Calculated properties

formula  symmetry  theory  unit cell volume (Z = 8) [Å³]  volume per atom [Å³]
ZnMn2Te4  Fd-3m  DFT-PBE  1518  27.10